{"compound": "ErP", "space_group": "P63/mmc", "method": "hybrid DFT (HSE06)", "density of states within about 0.2 eV of the Fermi level [states/eV per atom]": 0.063, "spin polarisation near the Fermi level [%]": 32.80, "largest spin moment on one atom [μB]": 3.018, "measured": "ErP (rock salt): ordered moment 5.7 μB (for Er)"}
{"compound": "Zr₂HfGeO₈", "space_group": "I4̄", "system": "m/n superlattice, m = 1, n = 1", "method": "DD-RSH-CAM", "calculated band gap [eV]": 7.01}
{"compound": "Ge₂IrTe₂Se₂", "space_group": "C2/m", "method": "r2SCAN+rVV10", "interband ε2 (0.5 eV)": 28, "interband ε2 (0.75 eV)": 17, "interband ε2 (1 eV)": 12, "interband ε2 (1.25 eV)": 4.5, "interband ε2 (1.5 eV)": 3.5, "interband ε2 (2 eV)": 12}
{"compound": "Cr2O2BrF", "space_group": "Pmm2", "method": "hybrid DFT (HSE06)", "sizes of the largest moments within atomic spheres (Cr) [μB]": 2.50}
{"compound": "Sc3MnNi8", "space_group": "R3m", "method": "DFT (r2SCAN)", "largest atomic moment [μB]": 4.03, "magnetisation [T]": 0.40, "size of the spin polarisation at Fermi level [%]": 46, "lead of parallel spins over the best other order [meV per magnetic atom]": 19}
{"compound": "Sr₄Ir₂In₃", "space_group": "C2/m", "method": "DFT (r2SCAN)", "resistivity times mean free path along worst axis [×10⁻¹⁶ Ω m²]": 41.5}
{"compound": "Na2Ga2GeO6", "space_group": "C2/m", "system": "Ga on Na's site", "method": "r2SCAN with HSE06 band edges", "remark": "further charges may be stable", "transition level above valence band (+2/0) [eV]": 3.38, "transition level below conduction band (+2/0) [eV]": 1.77}
{"compound": "Ag2Cr2O7", "space_group": "P-1", "method": "r2SCAN+rVV10", "work of adhesion to Au(111) by r2SCAN+rVV10 [J/m²]": 0.73, "energy of the interface with Au(111) by r2SCAN+rVV10 [J/m²]": 0.84, "wetting ratio with Au(111) by r2SCAN+rVV10": 0.30}
{"compound": "Li₂SrNiH₆", "space_group": "C2/m", "method": "DFT (r2SCAN)", "energy above hull [meV/atom]": 82, "cohesive energy [eV/atom]": 2.73, "density [g/cm³]": 2.67}
{"compound": "cubic TaN(100)/cubic ZrO₂(111) junction", "method": "r2SCAN+rVV10", "shortest distance across [Å]": 2.07, "interface dipole [eV]": -0.03}
{"compound": "Pd₂ZrGa", "space_group": "Fm3̄m", "method": "DFT (r2SCAN)", "absorption of a small sphere in water (400 to 700 nm) [μm²/μm³]": 15, "absorption of a small sphere in water (700 to 1350 nm) [μm²/μm³]": 8.2}
{"compound": "K₃O(NO₂)", "space_group": "I4cm", "method": "DFT (r2SCAN)", "largest shear thickness coupling k2 [%]": 0.9, "largest clamped film e31f [C/m²]": 0.17, "largest harvesting figure [GPa]": 0.34}